Simulation summary

AgAuCl4 (C2/c, no. 15), holes by r2SCAN with spin–orbit coupling (remark: The undoped crystal's own electrons and holes change the coefficient by 10 μV/K or more up to 10¹⁸ per cm³ at 600 K and up to 10¹⁹ at 900 K, and the second set's often at heavier doping and lower temperature too. Those values, of which some even have their sign reversed, hang on the gap, and on giving electrons and holes the same relaxation time. r2SCAN usually makes a gap too narrow. HSE06 gives these bands a gap of 1.83 eV) -> Seebeck coefficient at 900 K (doping 1e+19 per cm³) 242 μV/K, Seebeck coefficient at 900 K (doping 1e+20 per cm³) 389 μV/K, Seebeck coefficient at 900 K (doping 1e+21 per cm³) 203 μV/K
ordered Ga0.5Al0.5P (R3m, no. 160), holes by r2SCAN with spin–orbit coupling -> Seebeck coefficient at 900 K (doping 1e+18 per cm³) 706 μV/K, Seebeck coefficient at 900 K (doping 1e+19 per cm³) 508 μV/K, Seebeck coefficient at 900 K (doping 1e+20 per cm³) 313 μV/K, Seebeck coefficient at 900 K (doping 1e+21 per cm³) 134 μV/K
MgSnO3 (I4/mcm, no. 140), holes by HSE06 with spin–orbit coupling -> Seebeck coefficient at 900 K (doping 1e+18 per cm³) 877 μV/K, Seebeck coefficient at 900 K (doping 1e+19 per cm³) 678 μV/K, Seebeck coefficient at 900 K (doping 1e+20 per cm³) 480 μV/K, Seebeck coefficient at 900 K (doping 1e+21 per cm³) 280 μV/K
LaAuSb (P6_3/mmc, no. 194), holes by r2SCAN with spin–orbit coupling (remark: The undoped crystal's own electrons and holes change the coefficient by 10 μV/K or more up to 10²⁰ per cm³ at 300 K, up to 10²⁰ at 600 K and up to 10²⁰ at 900 K, and the second set's often at heavier doping and lower temperature too. Those values, of which some even have their sign reversed, hang on the overlap, and on giving electrons and holes the same relaxation time. r2SCAN can close a real gap) -> Seebeck coefficient at 900 K (doping 1e+21 per cm³) 59 μV/K
Mg3N2 (R-3c, no. 167), holes by r2SCAN with spin–orbit coupling -> Seebeck coefficient at 900 K (doping 1e+18 per cm³) 825 μV/K, Seebeck coefficient at 900 K (doping 1e+19 per cm³) 627 μV/K, Seebeck coefficient at 900 K (doping 1e+20 per cm³) 430 μV/K, Seebeck coefficient at 900 K (doping 1e+21 per cm³) 245 μV/K
CdV2O6 (C2/m, no. 12), holes by r2SCAN with spin–orbit coupling -> Seebeck coefficient at 900 K (doping 1e+18 per cm³) 878 μV/K, Seebeck coefficient at 900 K (doping 1e+19 per cm³) 680 μV/K, Seebeck coefficient at 900 K (doping 1e+20 per cm³) 482 μV/K, Seebeck coefficient at 900 K (doping 1e+21 per cm³) 283 μV/K
SiTe (Cmc2_1, no. 36), electrons in the conduction band by r2SCAN with spin–orbit coupling (remark: The undoped crystal's own electrons and holes change the coefficient by 10 μV/K or more up to 10¹⁸ per cm³ at 600 K and up to 10¹⁹ at 900 K, and the second set's often at heavier doping and lower temperature too. Those values hang on the gap, and on giving electrons and holes the same relaxation time. r2SCAN usually makes a gap too narrow. HSE06 gives these bands a gap of 0.91 eV) -> Seebeck coefficient at 900 K (doping 1e+18 per cm³) -206 μV/K, Seebeck coefficient at 900 K (doping 1e+19 per cm³) -326 μV/K, Seebeck coefficient at 900 K (doping 1e+20 per cm³) -184 μV/K, Seebeck coefficient at 900 K (doping 1e+21 per cm³) -90 μV/K
La2HfO5 (C2/c, no. 15), holes by r2SCAN with spin–orbit coupling -> Seebeck coefficient at 900 K (doping 1e+18 per cm³) 827 μV/K, Seebeck coefficient at 900 K (doping 1e+19 per cm³) 628 μV/K, Seebeck coefficient at 900 K (doping 1e+20 per cm³) 430 μV/K, Seebeck coefficient at 900 K (doping 1e+21 per cm³) 233 μV/K
Sc2Rh5GaB2 (P4/mbm), electrons by r2SCAN with spin–orbit coupling (remark: The undoped crystal's own electrons and holes change the coefficient by 10 μV/K or more up to 10²¹ per cm³ at 300 K, up to 10²¹ at 600 K and up to 10²¹ at 900 K, and the second set's often at heavier doping and lower temperature too. Those values, of which some even have their sign reversed, hang on the overlap, and on giving electrons and holes the same relaxation time. r2SCAN can close a real gap. HSE06 gives these bands no gap) -> Seebeck coefficient at 900 K (doping 1e+18 per cm³) 37 μV/K, Seebeck coefficient at 900 K (doping 1e+19 per cm³) 37 μV/K, Seebeck coefficient at 900 K (doping 1e+20 per cm³) 37 μV/K, Seebeck coefficient at 900 K (doping 1e+21 per cm³) 32 μV/K
TaAs2 (C2/m, no. 12), holes by r2SCAN with spin–orbit coupling (remark: The undoped crystal's own electrons and holes change the coefficient by 10 μV/K or more up to 10²⁰ per cm³ at 300 K, up to 10²⁰ at 600 K and up to 10²¹ at 900 K, and the second set's often at heavier doping and lower temperature too. Those values, of which some even have their sign reversed, hang on the overlap, and on giving electrons and holes the same relaxation time. r2SCAN can close a real gap. HSE06 gives these bands no gap) -> Seebeck coefficient at 900 K (doping 1e+18 per cm³) -25 μV/K, Seebeck coefficient at 900 K (doping 1e+19 per cm³) -23 μV/K, Seebeck coefficient at 900 K (doping 1e+20 per cm³) -7 μV/K, Seebeck coefficient at 900 K (doping 1e+21 per cm³) 68 μV/K
CuZn2GaTe4 (I-42m), electrons by HSE06 with spin–orbit coupling -> Seebeck coefficient at 900 K (doping 1e+18 per cm³) -586 μV/K, Seebeck coefficient at 900 K (doping 1e+19 per cm³) -390 μV/K, Seebeck coefficient at 900 K (doping 1e+20 per cm³) -211 μV/K, Seebeck coefficient at 900 K (doping 1e+21 per cm³) -89 μV/K
SnTe (Pnma, no. 62), holes by r2SCAN with spin–orbit coupling (remark: The undoped crystal's own electrons and holes change the coefficient by 10 μV/K or more up to 10¹⁸ per cm³ at 300 K, up to 10¹⁹ at 600 K and up to 10²⁰ at 900 K, and the second set's often at heavier doping and lower temperature too. Those values, of which some even have their sign reversed, hang on the gap, and on giving electrons and holes the same relaxation time. r2SCAN usually makes a gap too narrow. HSE06 gives these bands a gap of 0.37 eV) -> Seebeck coefficient at 900 K (doping 1e+18 per cm³) -75 μV/K, Seebeck coefficient at 900 K (doping 1e+20 per cm³) 159 μV/K, Seebeck coefficient at 900 K (doping 1e+21 per cm³) 72 μV/K
NaBrO2·3H2O (P-1), electrons by r2SCAN with spin–orbit coupling -> Seebeck coefficient at 900 K (doping 1e+18 per cm³) -753 μV/K, Seebeck coefficient at 900 K (doping 1e+19 per cm³) -555 μV/K, Seebeck coefficient at 900 K (doping 1e+20 per cm³) -357 μV/K, Seebeck coefficient at 900 K (doping 1e+21 per cm³) -163 μV/K
In3(BF4)F2 (Cmcm), holes by HSE06 with spin–orbit coupling -> Seebeck coefficient at 900 K (doping 1e+18 per cm³) 682 μV/K, Seebeck coefficient at 900 K (doping 1e+19 per cm³) 484 μV/K, Seebeck coefficient at 900 K (doping 1e+20 per cm³) 287 μV/K, Seebeck coefficient at 900 K (doping 1e+21 per cm³) 107 μV/K
CuAsO3 (R-3, no. 148), holes by HSE06 with spin–orbit coupling (remark: The holes are so heavy that they may hop rather than move in bands, which the calculation assumes) -> Seebeck coefficient at 900 K (doping 1e+18 per cm³) -373 μV/K, Seebeck coefficient at 900 K (doping 1e+19 per cm³) -201 μV/K, Seebeck coefficient at 900 K (doping 1e+20 per cm³) 468 μV/K, Seebeck coefficient at 900 K (doping 1e+21 per cm³) 308 μV/K
Na4SnS4 (P-42_1c, no. 114), holes by HSE06 with spin–orbit coupling -> Seebeck coefficient at 900 K (doping 1e+18 per cm³) 762 μV/K, Seebeck coefficient at 900 K (doping 1e+19 per cm³) 564 μV/K, Seebeck coefficient at 900 K (doping 1e+20 per cm³) 367 μV/K, Seebeck coefficient at 900 K (doping 1e+21 per cm³) 181 μV/K